First-principles data

Q: What does r2SCAN+U give for monoclinic strontium iron molybdenum oxide Sr2FeMoO6 (P21/c, no. 14)?
A: The effective mass of electrons along the crystallographic b axis is 0.49 mₑ, the electron m* (∥ a) is 0.55 mₑ and the electron effective mass perpendicular to the ab plane is 28 mₑ.

Q: What does r2SCAN+rVV10 give for monoclinic C$_{12}$H$_{12}$F$_{8}$I$_{2}$N$_{2}$ (P2$_{1}$/c, No. 14)?
A: The NN C–H separation is 1.09 Å, the NN C–N separation is 1.15 Å, the NN C–F separation is 1.35 Å and the NN C–I separation is 2.16 Å.